DFT results

* Cs₂K₂PuO₆ (C2/m): r2SCAN meta-GGA absolute value of the nuclear quadrupole coupling constant of potassium 4.83 MHz, max. NQR freq. (K) 2.43 MHz
* CuBeGaSe₃ (Cm), Ga_Be: HSE06 hybrid DFT charge-state transition level (1+/1−) referenced to the VBM 1.58 eV, charge-state transition level (1+/1−) under the CBM 0.21 eV
* Cu₁₀Te₄S₁₃ (Cm), Cuᵢ: r2SCAN with HSE06 band edges emission bandwidth at 300 K for hole capture by a center of charge 0 0.30 eV
* Hf₄ScGaN₂ (P-6m2), +1% [1-100] uniaxial strain: PET-MAD-S 1.6 (machine-learned potential) total energy per atom referenced to zero strain 1.200 meV atom⁻¹, uniaxial stress (+ tensile, − compressive) 2.341 GPa
* Zr₄IrPd (Cmmm): r2SCAN meta-GGA PDOS(E_F) of zirconium 4d orbitals per eV per atom of Zr 0.57, PDOS(E_F) of iridium 5d orbitals per eV per atom of Ir 0.31, PDOS(E_F) of palladium 4d orbitals per eV per atom of Pd 0.25
* K₂MnSnBr₆ (R-3): r2SCAN+U+rVV10 conduction-band effective mass parallel to the ab plane 0.87 m_0, m_e*[001] 0.86 m_0
* Ga₇AlSb₄As₄ (Pm): HSE06 hybrid DFT calculated bandgap energy 0.6 eV
* Fe₆CoAl (P4/mmm): r2SCAN meta-GGA volume scaling exponent of the magnetic moment 0.57, bulk modulus (K) 168 GPa